Simulation summary

compound & space group & theory & remark & mixing enthalpy with respect to C2/m AsS and C2/m AsO [meV atom⁻¹] \\
\hline
As4S3O & P1 & LDA & doubtful: it includes the strain energy of another functional's geometry & 3.823 \\